Computed values

CrF4 (space group C2/c); r2SCAN+U+rVV10; mean on site force constant (Cr) 596 N/m; mean on site force constant (F) 178 N/m
CoF$_6$Ru (space group No. 148); r2SCAN+U; mean on site force constant (Co) 194 N/m; mean on site force constant (Ru) 687 N/m; mean on site force constant (F) 140 N/m
MgAs2 (space group I4122); r2SCAN; mean on site force constant (Mg) 76 N/m; mean on site force constant (As) 140 N/m
AgCl$_3$Rb$_2$ (space group No. 62); r2SCAN+rVV10; mean on site force constant (Rb) 34 N/m; mean on site force constant (Ag) 45 N/m; mean on site force constant (Cl) 46 N/m
Ba$_2$S$_2$SiTe$_2$ (space group No. 11); r2SCAN+rVV10; mean on site force constant (Ba) 61 N/m; mean on site force constant (Si) 249 N/m; mean on site force constant (Te) 82 N/m; mean on site force constant (S) 130 N/m
BeF$_4$LiNa (space group No. 62); r2SCAN; mean on site force constant (Na) 68 N/m; mean on site force constant (Li) 55 N/m; mean on site force constant (Be) 313 N/m; mean on site force constant (F) 139 N/m
Bi$_3$S$_2$Te (space group No. 164); r2SCAN+rVV10; mean on site force constant (Bi) 88 N/m; mean on site force constant (Te) 81 N/m; mean on site force constant (S) 62 N/m
MgScO(BO3) (space group Pnma); r2SCAN; mean on site force constant (Mg) 158 N/m; mean on site force constant (Sc) 283 N/m; mean on site force constant (B) 621 N/m; mean on site force constant (O) 303 N/m
IrO$_4$Ru (space group No. 109); r2SCAN; mean on site force constant (Ru) 506 N/m; mean on site force constant (Ir) 651 N/m; mean on site force constant (O) 293 N/m
LaMg$_3$ (space group No. 225); r2SCAN; mean on site force constant (La) 90 N/m; mean on site force constant (Mg) 50 N/m
Bi$_2$Cs$_3$ (space group No. 15); r2SCAN+rVV10; mean on site force constant (Cs) 20 N/m; mean on site force constant (Bi) 48 N/m
AlAs$_3$In$_2$ (space group No. 119); r2SCAN+rVV10; mean on site force constant (In) 139 N/m; mean on site force constant (Al) 143 N/m; mean on site force constant (As) 160 N/m